Q: What does r²SCAN give for hexagonal Co2MoP3 (P-6m2, #187)?
A: The total spin moment is 0.00 μB per formula unit.

Q: What does r2SCAN+rVV10 give for orthorhombic GaYO (Cmcm, #63)?
A: The net moment is 0.00 μB/formula unit.

Q: What does r²SCAN give for trigonal FeSc5Po6 (P-31m, #162) (remark: not the ground state)?
A: The magnetic moment is 3.07 μB/formula unit.

Q: What does r²SCAN give for cubic Rh7Sr4P6 (Im-3m, #229)?
A: The net magnetic moment is 0.00 μB per formula unit.

Task: estimate the r²SCAN result for orthorhombic GeSb4Te6I2 (C2221, #20).
Answer: magnetic moment 0.00 μB per formula unit

Q: What does r2SCAN+rVV10 give for cubic Ge13As4Te2 (Fd-3m, #227)?
A: The net magnetic moment is 0.00 μB per formula unit.

Task: estimate the PBEsol result for tetragonal WRuO5 (I4mm, #107) (remark: another spin order may be lower).
Answer: net moment per formula unit 0.89 μB

Q: What does PBE give for Tl2Lu2CdTe5 (P3m1)?
A: The net magnetic moment per formula unit is 0.00 μB.

Q: What does r2SCAN+rVV10 give for tetragonal SnZnP2 (P-4m2, #115)?
A: The total spin moment per formula unit is 0.00 μB.

Q: What does r²SCAN give for orthorhombic MnLaSi2 (Cmcm, #63)?
A: The magnetic moment per formula unit is 0.00 μB.

Q: What does r²SCAN give for cubic VZn2O4 (Fd-3m, #227) (remark: another spin order may be lower)?
A: The net moment is 1.00 μB/formula unit.

Q: What does r²SCAN give for C14 Be2V (P63/mmc, #194) (remark: the magnetic order is undecided)?
A: The net magnetic moment is 0.00 μB per formula unit.

Q: What does HSE06 give for orthorhombic CrThSe3 (Cmcm, #63) (remark: another spin order may be lower)?
A: The net moment is 3.96 μB/formula unit.

Task: estimate the PBEsol+SOC result for CsErS2 (R-3m) (remark: other calculations of this phase find no net moment).
Answer: magnetic moment 2.83 μB/formula unit

Task: estimate the LDA result for cubic Laves phase Fe2Zr.
Answer: magnetic moment 0.58 μB/formula unit

Task: estimate the r²SCAN result for monoclinic ThTlF5 (P21/m, #11).
Answer: total magnetic moment 0.00 μB per formula unit

Task: estimate the r2SCAN+U result for rhombohedral Np4Na3O12 (R-3, #148).
Answer: net magnetic moment per formula unit 0.00 μB

Task: estimate the r²SCAN result for tetragonal CuGd2O4 (I4/mmm, #139) (remark: other calculations of this phase find no net moment).
Answer: total spin moment per formula unit 14.07 μB

Task: estimate the HSE06 result for hexagonal Cs2I4O11 (P63, #173).
Answer: magnetic moment per formula unit 0.00 μB

Task: estimate the HSE06 result for tetragonal Ta2Ca3O8 (I41/a, #88).
Answer: total magnetic moment 0.00 μB/formula unit

Q: What does r²SCAN give for triclinic ScCuY2O6 (P-1, #2)?
A: The total magnetic moment is 0.00 μB per formula unit.

Task: estimate the optPBE-vdW result for orthorhombic Ni14CoFe (Amm2, #38) (remark: another spin order may be lower).
Answer: net moment 12.38 μB/formula unit

Q: What does r²SCAN give for cubic NbBiBa2O6 (Fm-3m, #225)?
A: The total magnetic moment is 0.00 μB per formula unit.

Task: estimate the rev-vdW-DF2 result for rhombohedral OsCl2F6 (R-3, #148) (remark: another spin order may be lower).
Answer: magnetic moment per formula unit 2.00 μB

Task: estimate the vdW-DF-cx result for ThTe3 (P21/m).
Answer: total magnetic moment 0.00 μB/formula unit

Task: estimate the r2SCAN+rVV10 result for orthorhombic MgLi2GeSe4 (Pmn21, #31).
Answer: magnetic moment 0.00 μB per formula unit

Task: estimate the PBE0 result for B2 RhHo (remark: 4f moments left out).
Answer: total magnetic moment 0.00 μB per formula unit

Q: What does r²SCAN give for monoclinic Ti2NaKO5 (Cm, #8)?
A: The magnetic moment is 0.00 μB per formula unit.

Q: What does r2SCAN+rVV10 give for Ca3Sn2O7 (Cmc21)?
A: The net magnetic moment is 0.00 μB per formula unit.

Task: estimate the r2SCAN+rVV10 result for tetragonal AlCuAgLiSe4 (I-4, #82).
Answer: net magnetic moment per formula unit 0.00 μB

Q: What does r²SCAN give for cubic OsMn2Si (F-43m, #216)?
A: The total magnetic moment is 2.0 μB per formula unit.

Task: estimate the r²SCAN result for orthorhombic ZrCuCsS3 (Cmcm, #63).
Answer: net moment 0.00 μB per formula unit